Simulation summary

Crystal, Space group, Method, Remark, Result
Ca3Pt2, P-3m1, r2SCAN, -, volume of the conventional unit cell (Z = 1) 124.9 Å³
MnCrP2, P63/mmc, r²SCAN-L, doubtful, volume of the conventional unit cell 101.0 Å³; number of formula units Z 2; volume per atom 12.63 Å³